| formula | symmetry | system | method | remark | result |
|---|---|---|---|---|---|
| amorphous As7Se73S20 | - | - | r2SCAN with HSE06's shift | a learned potential made the glass; this method failed a lab check: Tauc gap, between like materials | calculated Tauc gap energy ET 1.567 eV |
| PbZr₀.₂₅Sn₀.₇₅O₃/K₀.₅Ag₀.₅TaO₃ (substrate: CaZr₀.₅Sn₀.₅O₃(001)) | - | - | a dielectric-dependent hybrid+SOC | - | valence band discontinuity ΔEv (positive if higher in PbZr₀.₂₅Sn₀.₇₅O₃) 0.388 eV; calculated band gap of PbZr₀.₂₅Sn₀.₇₅O₃ 3.306 eV; calculated band gap of K₀.₅Ag₀.₅TaO₃ 3.577 eV |
| AuHS | Aem2 | - | r2SCAN+D3(BJ) | - | a 4.899 angstrom; b-axis lattice constant 7.076 angstrom; unit-cell edge length c 6.189 angstrom |
| SrTlO₆I | P312 | uniaxial ε_[1-100] = -3%, ε⊥ = 0 | DD-r2SCANH | - | calculated band gap 4.81 eV |